{"compound": "FeMn3W2", "space_group": "No. 166", "method": "DFT-r2SCAN", "energy above hull [meV/atom]": 142, "cohesive energy [eV/atom]": 4.91, "states at Fermi level [per eV per atom]": 0.73, "unenhanced Sommerfeld coefficient [mJ/(mol K²)]": 10.32, "density [g/cm³]": 12.7, "formation energy with spin-orbit coupling [eV/atom]": 0.147}